Within Meep, on r2SCAN, orthorhombic LuNiSn4 (space group Cmmm) is found to have an extinction ratio of the wire-grid polariser at a wavelength of 193 nm of 12.4 dB and a transmission of the wire grid at 193 nm of 30 %. Within Meep, on r2SCAN with the gap of HSE06, ScAlO3 perovskite (space group Pnma) is found to have an extinction ratio of the wire-grid polariser at a wavelength of 193 nm of 0.4 dB and a transmission of the wire grid at 193 nm of 95 %.